First-principles data

| crystal | space group | case | method | result |
|---|---|---|---|---|
| trigonal FePdSbO₆ | P-31c | at 600 K | r²SCAN+U | median phonon MFP for thermal transport 22 nm; κ-weighted median phonon speed 3.4 km/s; median τ_ph (heat carriers) 4.8 ps |
| rhombohedral Mn₃TiSe₆ | R3 | at 300 K | DFT-r2SCAN | median phonon MFP for thermal transport 17 nm; κ-weighted median phonon speed 2.0 km/s; median τ_ph (heat carriers) 7.5 ps |
| CoMnSeO6 | C2/c | at 300 K | r²SCAN+U | median phonon MFP for thermal transport 48 nm; κ-weighted median phonon speed 4.1 km/s; median τ_ph (heat carriers) 11 ps |
| orthorhombic Cs₃AuGe₄ | Pmmn | at 300 K | DFT-r2SCAN | median phonon MFP for thermal transport 12 nm; κ-weighted median phonon speed 1.2 km/s; median τ_ph (heat carriers) 8.7 ps |
| triclinic La₂GeO₄(CO₃) | P-1 | at 600 K | DFT-r2SCAN | median phonon MFP for thermal transport 5.8 nm; κ-weighted median phonon speed 2.4 km/s; median τ_ph (heat carriers) 2.2 ps |
| orthorhombic Na₂BeSe₂ | Ibam | at 300 K | DFT-r2SCAN | median phonon MFP for thermal transport 15 nm; κ-weighted median phonon speed 2.2 km/s; median τ_ph (heat carriers) 6.1 ps |
| monoclinic Sr₃CaCu₂O₆ | Cm | at 300 K | DFT-r2SCAN | median phonon MFP for thermal transport 28 nm; κ-weighted median phonon speed 3.3 km/s; median τ_ph (heat carriers) 8.0 ps |
| rock-salt ScSe | Fm-3m | at 600 K | DFT-r2SCAN | median phonon MFP for thermal transport 7.3 nm; κ-weighted median phonon speed 3.0 km/s; median τ_ph (heat carriers) 1.9 ps |
| hexagonal Cs₆CaS₄ | P6₃mc | at 300 K | r²SCAN+rVV10 | median phonon MFP for thermal transport 28 nm; κ-weighted median phonon speed 1.3 km/s; median τ_ph (heat carriers) 15 ps |
| tetragonal Cd₂TeSe | P-4m2 | at 300 K | r²SCAN+rVV10 | median phonon MFP for thermal transport 81 nm; κ-weighted median phonon speed 1.6 km/s; median τ_ph (heat carriers) 46 ps |
| monoclinic Ba₆TeSe₅ | C2/m | at 600 K | r²SCAN+rVV10 | median phonon MFP for thermal transport 16 nm; κ-weighted median phonon speed 1.7 km/s; median τ_ph (heat carriers) 8.4 ps |
| CaMn3O(PO4)3 | P21/m | at 600 K | r²SCAN+U | median phonon MFP for thermal transport 1.2 nm; κ-weighted median phonon speed 2.6 km/s; median τ_ph (heat carriers) 0.56 ps |
| Ni(VO)2(PO4)2 | P21/c | at 300 K | r²SCAN+U | median phonon MFP for thermal transport 42 nm; κ-weighted median phonon speed 3.6 km/s; median τ_ph (heat carriers) 10 ps |
| tavorite lithium iron phosphate hydroxide | - | at 300 K | r²SCAN+U | median phonon MFP for thermal transport 31 nm; κ-weighted median phonon speed 3.8 km/s; median τ_ph (heat carriers) 7.0 ps |
| orthorhombic ZnInON | Pca2₁ | at 600 K | DFT-r2SCAN | median phonon MFP for thermal transport 51 nm; κ-weighted median phonon speed 2.5 km/s; median τ_ph (heat carriers) 20 ps |
| La2CuN2F2 | I4/mmm | at 300 K | DFT-r2SCAN | median phonon MFP for thermal transport 16 nm; κ-weighted median phonon speed 2.8 km/s; median τ_ph (heat carriers) 6.0 ps |
| monoclinic CaN | C2/m | at 600 K | DFT-r2SCAN | median phonon MFP for thermal transport 7.8 nm; κ-weighted median phonon speed 3.6 km/s |
| cubic LiZrNiGa | F-43m | at 600 K | DFT-r2SCAN | median phonon MFP for thermal transport 17 nm; κ-weighted median phonon speed 2.7 km/s; median τ_ph (heat carriers) 7.0 ps |
| triclinic Cs₂Li₂SiO₄ | P-1 | at 300 K | DFT-r2SCAN | median phonon MFP for thermal transport 13 nm; κ-weighted median phonon speed 1.9 km/s; median τ_ph (heat carriers) 8.3 ps |
| trigonal thulium oxysulfide | P-3m1 | at 300 K | DFT-r2SCAN | median phonon MFP for thermal transport 58 nm; κ-weighted median phonon speed 2.5 km/s; median τ_ph (heat carriers) 23 ps |
| tetragonal NdZnAsO | P4/nmm | at 300 K | DFT-r2SCAN | median phonon MFP for thermal transport 18 nm; κ-weighted median phonon speed 2.3 km/s; median τ_ph (heat carriers) 9.5 ps |
| trigonal bismuth tellurium iodide | P3m1 | at 600 K | r²SCAN+rVV10 | median phonon MFP for thermal transport 10 nm; κ-weighted median phonon speed 1.2 km/s; median τ_ph (heat carriers) 7.6 ps |
| tetragonal Ba₄SnSb₄ | P4₂/nmc | at 300 K | r²SCAN+rVV10 | median phonon MFP for thermal transport 25 nm; κ-weighted median phonon speed 1.5 km/s; median τ_ph (heat carriers) 15 ps |
| orthorhombic Ag₃TaSe₂S₂ | Cmm2 | at 300 K | r²SCAN+rVV10 | median phonon MFP for thermal transport 43 nm; κ-weighted median phonon speed 1.4 km/s; median τ_ph (heat carriers) 31 ps |
| monoclinic Cs₄RuO₄ | C2/m | at 300 K | r²SCAN+rVV10 | median phonon MFP for thermal transport 7.5 nm; κ-weighted median phonon speed 1.5 km/s; median τ_ph (heat carriers) 4.7 ps |
| tetragonal ZnBeO₂ | I-42d | at 600 K | DFT-r2SCAN | median phonon MFP for thermal transport 51 nm; κ-weighted median phonon speed 4.0 km/s; median τ_ph (heat carriers) 12 ps |
| FeTi2O5 | C2/c | at 300 K | r²SCAN+U | median phonon MFP for thermal transport 29 nm; κ-weighted median phonon speed 3.7 km/s; median τ_ph (heat carriers) 5.7 ps |
| tetragonal CoCrWO₆ | P4₂nm | at 600 K | r²SCAN+U | median phonon MFP for thermal transport 50 nm; κ-weighted median phonon speed 3.7 km/s; median τ_ph (heat carriers) 13 ps |
| monoclinic Al₃CrO₆ | Pc | at 300 K | r²SCAN+U | median phonon MFP for thermal transport 82 nm; κ-weighted median phonon speed 5.7 km/s; median τ_ph (heat carriers) 12 ps |
| cubic ZnCoCr₄O₈ | F-43m | at 300 K | r²SCAN+U | median phonon MFP for thermal transport 240 nm; κ-weighted median phonon speed 3.8 km/s; median τ_ph (heat carriers) 50 ps |
| orthorhombic CrWO₄ | Cmmm | at 600 K | r²SCAN+U | median phonon MFP for thermal transport 27 nm; κ-weighted median phonon speed 3.7 km/s; median τ_ph (heat carriers) 6.8 ps |
| orthorhombic SrPtO₃ | Cmcm | at 600 K | DFT-r2SCAN | median phonon MFP for thermal transport 22 nm; κ-weighted median phonon speed 2.9 km/s; median τ_ph (heat carriers) 7.6 ps |